When O3-NaVS2 is calculated with DFT (r2SCAN), the vib. entropy (50 K) is 6.0 J/(mol K), the vib. entropy (100 K) is 28.8 J/(mol K), the vib. entropy (200 K) is 76.4 J/(mol K), the vib. entropy (298 K) is 110.8 J/(mol K), the vib. entropy (600 K) is 177.2 J/(mol K) and the vib. entropy (1000 K) is 227.6 J/(mol K).
We ran r²SCAN+rVV10 on Th3Bi4 (I-43d, #220) and found that its vib. entropy (50 K) is 66.5 J/(mol K), its vib. entropy (100 K) is 158.9 J/(mol K), its vib. entropy (200 K) is 271.6 J/(mol K), its vib. entropy (298 K) is 339.5 J/(mol K), its vib. entropy (600 K) is 460.6 J/(mol K) and its vib. entropy (1000 K) is 549.5 J/(mol K).
When Sr3EuRhO6 (R-3c, #167) is calculated with DFT (r2SCAN), the vib. entropy (50 K) is 18 J/(mol K), the vib. entropy (100 K) is 69 J/(mol K), the vib. entropy (200 K) is 176 J/(mol K), the vib. entropy (298 K) is 262 J/(mol K), the vib. entropy (600 K) is 436 J/(mol K) and the vib. entropy (1000 K) is 572 J/(mol K).
We ran DFT (r2SCAN) on YSc(AsO4)2 (I-4m2, #119) and found that its vib. entropy (50 K) is 10 J/(mol K), its vib. entropy (100 K) is 49 J/(mol K), its vib. entropy (200 K) is 142 J/(mol K), its vib. entropy (298 K) is 220 J/(mol K), its vib. entropy (600 K) is 392 J/(mol K) and its vib. entropy (1000 K) is 535 J/(mol K).
We ran r²SCAN+U on Sr2NiRhO6 (I4/m, #87) and found that its vib. entropy (50 K) is 16 J/(mol K), its vib. entropy (100 K) is 61 J/(mol K), its vib. entropy (200 K) is 153 J/(mol K), its vib. entropy (298 K) is 227 J/(mol K), its vib. entropy (600 K) is 382 J/(mol K) and its vib. entropy (1000 K) is 505 J/(mol K).
We ran DFT (r2SCAN) on Cu2GaAlSe2S2 (C2) and found that its vib. entropy (50 K) is 28.8 J/(mol K), its vib. entropy (100 K) is 84.8 J/(mol K), its vib. entropy (200 K) is 181.6 J/(mol K), its vib. entropy (298 K) is 250.4 J/(mol K), its vib. entropy (600 K) is 383.2 J/(mol K) and its vib. entropy (1000 K) is 483.2 J/(mol K).
We ran DFT (r2SCAN) on Ti4TaN4 (I4/m) and found that its vib. entropy (50 K) is 4.5 J/(mol K), its vib. entropy (100 K) is 28.8 J/(mol K), its vib. entropy (200 K) is 91.8 J/(mol K), its vib. entropy (298 K) is 151.2 J/(mol K), its vib. entropy (600 K) is 284.4 J/(mol K) and its vib. entropy (1000 K) is 393.3 J/(mol K).
We ran r²SCAN+U on Cu2Mn3O8 (C2/m, #12) and found that its vib. entropy (50 K) is 8 J/(mol K), its vib. entropy (100 K) is 36 J/(mol K), its vib. entropy (200 K) is 120 J/(mol K), its vib. entropy (298 K) is 202 J/(mol K), its vib. entropy (600 K) is 390 J/(mol K) and its vib. entropy (1000 K) is 547 J/(mol K).